Calculated properties

LaZnSbO [P4/nmm, no. 129], electron carriers / HSE06 + SOC / Seebeck coefficient at 900 K and a carrier concentration of 1e+18 cm⁻³ -129 uV/K / Seebeck coefficient at 900 K and a carrier concentration of 1e+19 cm⁻³ -238 uV/K / Seebeck coefficient at 900 K and a carrier concentration of 1e+20 cm⁻³ -109 uV/K
LaV2Al20 [Fd-3m], (110) surface, ending in 5 Al over 2 Al and, on the other side, ending in LaVAl5 over 5 Al / DFT-r2SCAN / mean surface energy γ 1.30 J m-2 / mean tensile surface stress τ (in-plane average) 1.5 N/m
YCuSnSe$_3$ [P2$_1$/m, no. 11] / DFT-r2SCAN / elastic constant C$_{11}$ 69.6 GPa / elastic constant C$_{12}$ 11.2 GPa / elastic constant C$_{13}$ 24.7 GPa / elastic constant C$_{22}$ 85.3 GPa / elastic constant C$_{23}$ 27.1 GPa / elastic constant C$_{33}$ 62.5 GPa
CaAg$_2$SeTe [P3m1, no. 156] / DFT-HSE06 / ΔE$_f$ -0.91 eV atom⁻¹